Computed values

r2SCAN+rVV10 run on cubic Ti3InN(111) deposited on hexagonal WSe2(0001) finished: shortest distance across = 2.60 Å, interface dipole = 0.341 eV
r2SCAN+rVV10 run on orthorhombic Mo2C(010) deposited on cubic Na2S(111) finished: shortest distance across = 2.40 Å
r2SCAN+rVV10 run on tetragonal IrO2(100) deposited on cubic ScF3(110) finished: shortest distance across = 2.00 Å, interface dipole = -1.38 eV
r2SCAN+rVV10 run on orthorhombic ScSi(010) deposited on tetragonal InGaAs2(100) [zincblende (110)] finished: shortest distance across = 2.59 Å, interface dipole = -1.66 eV
r2SCAN+rVV10 run on tetragonal Cr5B3(001) deposited on tetragonal Bi2OS2(001) finished: shortest distance across = 2.34 Å
r2SCAN+rVV10 run on trigonal SiO2(01-11) deposited on cubic BaSe(100) finished: shortest distance across = 2.26 Å
r2SCAN+rVV10 run on cubic CoSi(110) deposited on tetragonal BaSrTi2O6(100) [perovskite (110)] finished: shortest distance across = 1.63 Å, interface dipole = 1.39 eV
r2SCAN+rVV10 run on hexagonal Mg(0001) deposited on rhombohedral B6O(0001) finished: shortest distance across = 2.30 Å, interface dipole = -0.83 eV
r2SCAN+rVV10 run on I-42d SiO2(100) on Pnnm InS(010) finished: shortest distance across = 2.04 Å
r2SCAN+rVV10 run on P63/mmc Hf(10-10) on Pnma Rb2ZnCl4(011) finished: shortest distance across = 2.58 Å, interface dipole = -0.256 eV
r2SCAN+rVV10 run on tetragonal Ni3P(110) deposited on tetragonal BaHI(001) finished: shortest distance across = 2.61 Å, interface dipole = 0.682 eV
r2SCAN+rVV10 run on tetragonal Sn(100) deposited on orthorhombic BaSiN2(010) finished: shortest distance across = 3.61 Å, interface dipole = 2.18 eV
r2SCAN+rVV10 run on Pm-3m TiRu(100) on R3c LiNbO3(11-20) finished: shortest distance across = 1.82 Å, interface dipole = 0.40 eV
r2SCAN+rVV10 run on tetragonal Ba2Nb5O9(001) deposited on cubic SrS(100) finished: shortest distance across = 2.51 Å, interface dipole = -0.00680 eV
r2SCAN+rVV10 run on P6/mmm YB2(10-10) on Pnma Pt3Ge2(100), fit 2 finished: shortest distance across = 1.94 Å
r2SCAN+rVV10 run on P4/mmm CoPt(001) on R3c BiFeO3(11-20) finished: shortest distance across = 1.93 Å, interface dipole = 0.18 eV
r2SCAN+rVV10 run on tetragonal V3B2(201) deposited on cubic CdS(110) finished: shortest distance across = 2.29 Å, interface dipole = 0.168 eV
r2SCAN+rVV10 run on tetragonal TiAlN2(001) [rock salt (100)] deposited on cubic InSb(100) finished: shortest distance across = 2.79 Å, interface dipole = -2.48 eV
r2SCAN+rVV10 run on cubic YH2(110) deposited on orthorhombic BiNbO4(010) finished: shortest distance across = 2.08 Å, interface dipole = -0.89 eV
r2SCAN+rVV10 run on orthorhombic Nb3B4(001) deposited on cubic CsPbCl3(110) finished: shortest distance across = 2.48 Å, interface dipole = -0.459 eV
r2SCAN+rVV10 run on cubic YP(100) deposited on cubic CdS(110) finished: shortest distance across = 2.61 Å, interface dipole = -1.21 eV
r2SCAN+rVV10 run on Pm-3m ScAl3(110) on R-3m BaSiF6(11-20) finished: shortest distance across = 2.27 Å, interface dipole = 0.630 eV
r2SCAN+rVV10 run on I4/mmm TiAl3(112) on P3121 GaPO4(10-10) finished: shortest distance across = 1.89 Å, interface dipole = 0.26 eV
r2SCAN+rVV10 run on P63/mmc La(0001) on P21/c Ag2SiS3(10-1) finished: shortest distance across = 2.76 Å, interface dipole = -1.47 eV